Simulation summary

Formula  Theory  Remark  Allen-Feldman thermal conductivity at 300 K [W/(m K)]  Thermal diffusivity at 300 K [mm²/s]
melt-quenched amorphous hafnium aluminum oxide (Hf0.62Al0.38O1.81)  r²SCAN+rVV10  a learned potential made the glass; this method failed its lab check; its conductivities tend to be low  0.875  0.344
melt-quenched amorphous Te-Ge-In-Ag (17 at.% Ge, 12 at.% In and 5 at.% Ag, balance Te)  r²SCAN+rVV10  a learned potential made the glass; this method failed its lab check; its conductivities tend to be low  0.140  0.115
melt-quenched amorphous aluminum silicon zirconium oxide (Al0.59Si0.26Zr0.15O1.705)  r²SCAN+rVV10  a learned potential made the glass; this method failed its lab check; its conductivities tend to be low  1.11  0.486
melt-quenched amorphous Se-As (21 at.% As, balance Se)  r²SCAN+rVV10  a learned potential made the glass; this method failed its lab check; its conductivities tend to be low  0.134  0.104
melt-quenched amorphous zinc gallium oxide (Zn0.62Ga0.38O1.19)  r²SCAN+rVV10  a learned potential made the glass; this method failed its lab check; its conductivities tend to be low  0.795  0.300
melt-quenched amorphous lanthanum hafnium oxide (La0.75Hf0.25O1.625)  r²SCAN+rVV10  a learned potential made the glass; this method failed its lab check; its conductivities tend to be low  0.748  0.342
melt-quenched amorphous Si37.2Mg5.6O11.4N45.7  r²SCAN+rVV10  a learned potential made the glass; this method failed its lab check; its conductivities tend to be low  1.31  0.631
melt-quenched amorphous zirconium hafnium niobium aluminum oxide (Zr0.36Hf0.26Nb0.23Al0.15O2.04)  r²SCAN+rVV10  a learned potential made the glass; this method failed its lab check; its conductivities tend to be low  0.919  0.371
melt-quenched amorphous titanium tantalum niobium tellurium oxide (Ti0.48Ta0.25Nb0.07Te0.2O2.16)  r²SCAN+rVV10  a learned potential made the glass; this method failed its lab check; its conductivities tend to be low  0.776  0.333
melt-quenched amorphous aluminum tantalum oxide (Al0.73Ta0.27O1.77)  r²SCAN+rVV10  a learned potential made the glass; this method failed its lab check; its conductivities tend to be low  0.994  0.415
melt-quenched amorphous Si21.9Al18.6O35.1N24.4  r²SCAN+rVV10  a learned potential made the glass; this method failed its lab check; its conductivities tend to be low  1.26  0.584